VPdSi (space group Pnma, No. 62); r²SCAN; field gradient Vzz (V): -1.69 ×10²¹ V/m²; field gradient's asymmetry (V): 0.65; quadrupole coupling size (V): 2.13 MHz; highest NQR line (V): 0.435 MHz; field gradient Vzz (Pd): -1.28 ×10²¹ V/m²; field gradient's asymmetry (Pd): 0.23
TlMo2O2Cl7 (space group P-1, No. 2); r²SCAN+U+rVV10; field gradient Vzz (Tl): 5.48 ×10²¹ V/m²; field gradient's asymmetry (Tl): 0.73
MnInIBr4 (space group C2/m); r²SCAN+U+rVV10; field gradient Vzz (Mn): -2.59 ×10²¹ V/m²; field gradient's asymmetry (Mn): 0.40; quadrupole coupling size (Mn): 20.7 MHz; highest NQR line (Mn): 6.02 MHz; field gradient Vzz (In): -10.9 ×10²¹ V/m²; field gradient's asymmetry (In): 0.59
YNi2 (space group P6/mmm); r²SCAN; field gradient Vzz (Y): -4.82 ×10²¹ V/m²; field gradient's asymmetry (Y): 0.00; field gradient Vzz (Ni): -2.62 ×10²¹ V/m²; field gradient's asymmetry (Ni): 0.00; quadrupole coupling size (Ni): 10.3 MHz; highest NQR line (Ni): 5.14 MHz
Cu2HgS (space group I-42d, No. 122); r²SCAN; field gradient Vzz (Cu): -8.10 ×10²¹ V/m²; field gradient's asymmetry (Cu): 0.27; quadrupole coupling size (Cu): 43.1 MHz; highest NQR line (Cu): 21.8 MHz; field gradient Vzz (S): 2.69 ×10²¹ V/m²; field gradient's asymmetry (S): 0.00
Nb3Al3N (space group Fd-3m); r²SCAN; field gradient Vzz (Nb): -6.59 ×10²¹ V/m²; field gradient's asymmetry (Nb): 0.67; quadrupole coupling size (Nb): 51.0 MHz; highest NQR line (Nb): 8.18 MHz; field gradient Vzz (N): -0.11 ×10²¹ V/m²; field gradient's asymmetry (N): 0.00
Mg2Rh5Si2As (space group P4/mbm, No. 127); r²SCAN; field gradient Vzz (As): -0.44 ×10²¹ V/m²; field gradient's asymmetry (As): 0.00; quadrupole coupling size (As): 3.34 MHz; highest NQR line (As): 1.67 MHz
LaCoSi (space group P4/nmm, No. 129); r²SCAN+rVV10; field gradient Vzz (La): 2.05 ×10²¹ V/m²; field gradient's asymmetry (La): 0.25; quadrupole coupling size (La): 10.2 MHz; highest NQR line (La): 2.18 MHz; field gradient Vzz (Co): -5.32 ×10²¹ V/m²; field gradient's asymmetry (Co): 0.61
Fe3Cr2Ti(PO4)6 (space group P1, No. 1); r²SCAN+U; field gradient Vzz (Ti): -1.84 ×10²¹ V/m²; field gradient's asymmetry (Ti): 0.98; quadrupole coupling size (Ti): 11.0 MHz; highest NQR line (Ti): 2.11 MHz
NaGdTe2 (space group R-3m, No. 166); r²SCAN+rVV10; field gradient Vzz (Na): -0.038 ×10²¹ V/m²; field gradient's asymmetry (Na): 0.02; quadrupole coupling size (Na): 0.095 MHz; highest NQR line (Na): 0.047 MHz; field gradient Vzz (Gd): 0.071 ×10²¹ V/m²; field gradient's asymmetry (Gd): 0.73
BaCeCuTeS2 (space group Cmcm, No. 63); r²SCAN+rVV10; field gradient Vzz (Ba): -4.75 ×10²¹ V/m²; field gradient's asymmetry (Ba): 0.86; quadrupole coupling size (Ba): 27.1 MHz; highest NQR line (Ba): 15.1 MHz; field gradient Vzz (Cu): 1.99 ×10²¹ V/m²; field gradient's asymmetry (Cu): 0.92
Fe3Pd4Cu (space group I4/mmm); r²SCAN; field gradient Vzz (Pd): 3.37 ×10²¹ V/m²; field gradient's asymmetry (Pd): 0.34; quadrupole coupling size (Pd): 53.8 MHz; highest NQR line (Pd): 15.8 MHz; field gradient Vzz (Cu): -1.11 ×10²¹ V/m²; field gradient's asymmetry (Cu): 0.00
La2SI2 (space group R-3m, No. 166); r²SCAN+rVV10; field gradient Vzz (La): -0.01 ×10²¹ V/m²; field gradient Vzz (S): 0.11 ×10²¹ V/m²; field gradient's asymmetry (S): 0.00; quadrupole coupling size (S): 0.184 MHz; highest NQR line (S): 0.092 MHz; field gradient Vzz (I): 3.13 ×10²¹ V/m²
BiHfGe2O8 (space group I-4m2, No. 119); r²SCAN; field gradient Vzz (Bi): 11.6 ×10²¹ V/m²; field gradient's asymmetry (Bi): 0.00; quadrupole coupling size (Bi): 118 MHz; highest NQR line (Bi): 19.7 MHz; field gradient Vzz (Hf): 4.02 ×10²¹ V/m²; field gradient's asymmetry (Hf): 0.00
Fe2Ni2Cu (space group C2/m, No. 12); r²SCAN; field gradient Vzz (Fe): -1.40 ×10²¹ V/m²; field gradient's asymmetry (Fe): 0.47; field gradient Vzz (Ni): -1.92 ×10²¹ V/m²; field gradient's asymmetry (Ni): 0.07; quadrupole coupling size (Ni): 7.54 MHz; highest NQR line (Ni): 3.77 MHz
NdMoReO8 (space group P21/c); r²SCAN; field gradient Vzz (Mo): -1.43 ×10²¹ V/m²; field gradient's asymmetry (Mo): 0.22; quadrupole coupling size (Mo): 0.758 MHz; highest NQR line (Mo): 0.225 MHz; field gradient Vzz (Re): -2.11 ×10²¹ V/m²; field gradient's asymmetry (Re): 0.38
FeTi3S6 (space group P-31c, No. 163); r²SCAN; field gradient Vzz (Fe): 10.2 ×10²¹ V/m²; field gradient's asymmetry (Fe): 0.57; field gradient Vzz (S): 2.30 ×10²¹ V/m²; field gradient's asymmetry (S): 0.49; quadrupole coupling size (S): 3.86 MHz; highest NQR line (S): 2.01 MHz
ScPd5B (space group P4/mmm, No. 123); r²SCAN; field gradient Vzz (Sc): -1.07 ×10²¹ V/m²; field gradient's asymmetry (Sc): 0.00; quadrupole coupling size (Sc): 5.69 MHz; highest NQR line (Sc): 1.22 MHz; field gradient Vzz (B): 0.05 ×10²¹ V/m²; field gradient's asymmetry (B): 0.00
K2AuTaS4 (space group Fddd, No. 70); r²SCAN+rVV10; field gradient Vzz (K): 0.58 ×10²¹ V/m²; field gradient's asymmetry (K): 0.61; quadrupole coupling size (K): 0.852 MHz; highest NQR line (K): 0.452 MHz; field gradient Vzz (Ta): 4.84 ×10²¹ V/m²; field gradient's asymmetry (Ta): 0.63
La2Ir2Cu (space group Immm, No. 71); r²SCAN; field gradient Vzz (La): 8.54 ×10²¹ V/m²; quadrupole coupling size (La): 42.5 MHz; highest NQR line (La): 9.11 MHz; field gradient Vzz (Cu): 7.64 ×10²¹ V/m²; field gradient's asymmetry (Cu): 0.42
YFe2SiP (space group I4mm, No. 107); r²SCAN; field gradient Vzz (Y): -4.43 ×10²¹ V/m²; field gradient's asymmetry (Y): 0.23; field gradient Vzz (Fe): -0.35 ×10²¹ V/m²; field gradient's asymmetry (Fe): 0.95; field gradient Vzz (Si): 3.57 ×10²¹ V/m²; field gradient's asymmetry (Si): 0.21
Ti2Pd3Cu2 (space group C2/m, No. 12); r²SCAN; field gradient Vzz (Ti): -1.22 ×10²¹ V/m²; field gradient's asymmetry (Ti): 0.71; quadrupole coupling size (Ti): 7.28 MHz; highest NQR line (Ti): 1.48 MHz; field gradient Vzz (Cu): -2.00 ×10²¹ V/m²; field gradient's asymmetry (Cu): 0.78
PaOBr (space group C2/m, No. 12); r²SCAN+rVV10; field gradient Vzz (O): 1.70 ×10²¹ V/m²; field gradient's asymmetry (O): 0.05; quadrupole coupling size (O): 1.05 MHz; highest NQR line (O): 0.315 MHz; field gradient Vzz (Br): 3.39 ×10²¹ V/m²; field gradient's asymmetry (Br): 0.09
Ca2AgAl4Si3 (space group P-4m2, No. 115); r²SCAN; field gradient Vzz (Ca): -0.75 ×10²¹ V/m²; field gradient's asymmetry (Ca): 0.95; quadrupole coupling size (Ca): 0.741 MHz; highest NQR line (Ca): 0.143 MHz; field gradient Vzz (Ag): -9.74 ×10²¹ V/m²; field gradient's asymmetry (Ag): 0.00
RbScVBr6 (space group P-31c, No. 163); r²SCAN+U+rVV10; field gradient Vzz (Br): -13.2 ×10²¹ V/m²; field gradient's asymmetry (Br): 0.25; quadrupole coupling size (Br): 98.8 MHz; highest NQR line (Br): 49.9 MHz
NaAgZn2Cl6 (space group C2/c); r²SCAN+rVV10; field gradient Vzz (Na): -0.58 ×10²¹ V/m²; field gradient's asymmetry (Na): 0.25; quadrupole coupling size (Na): 1.46 MHz; highest NQR line (Na): 0.737 MHz; field gradient Vzz (Ag): 1.41 ×10²¹ V/m²; field gradient's asymmetry (Ag): 0.31
AgBr2Cl (space group Cm, No. 8); r²SCAN+rVV10; field gradient Vzz (Ag): 5.99 ×10²¹ V/m²; field gradient's asymmetry (Ag): 0.22; field gradient Vzz (Cl): 12.1 ×10²¹ V/m²; field gradient's asymmetry (Cl): 0.15; quadrupole coupling size (Cl): 24.0 MHz; highest NQR line (Cl): 12.0 MHz
Y5Mg4Hf (space group P4/mmm, No. 123); r²SCAN; field gradient Vzz (Hf): 10.7 ×10²¹ V/m²; field gradient's asymmetry (Hf): 0.00; quadrupole coupling size (Hf): 874 MHz; highest NQR line (Hf): 187 MHz
Na2Mg(CO3)2 (space group R-3, No. 148); r²SCAN; field gradient Vzz (Na): 0.28 ×10²¹ V/m²; field gradient's asymmetry (Na): 0.00; quadrupole coupling size (Na): 0.697 MHz; highest NQR line (Na): 0.348 MHz; field gradient Vzz (Mg): -0.038 ×10²¹ V/m²; field gradient's asymmetry (Mg): 0.00
kalsilite (KAlSiO4) (space group P6_3, No. 173); r²SCAN; field gradient Vzz (K): -1.17 ×10²¹ V/m²; field gradient's asymmetry (K): 0.00; quadrupole coupling size (K): 1.71 MHz; highest NQR line (K): 0.856 MHz; field gradient Vzz (Al): 0.40 ×10²¹ V/m²; field gradient's asymmetry (Al): 0.00
Ca5Ga2Sn5 (space group C2/m, No. 12); r²SCAN; field gradient Vzz (Ga): 5.79 ×10²¹ V/m²; field gradient's asymmetry (Ga): 0.32; quadrupole coupling size (Ga): 23.9 MHz; highest NQR line (Ga): 12.2 MHz
La5Rh2Pt2 (space group Cmce, No. 64); r²SCAN; field gradient Vzz (Rh): -7.44 ×10²¹ V/m²; field gradient's asymmetry (Rh): 0.14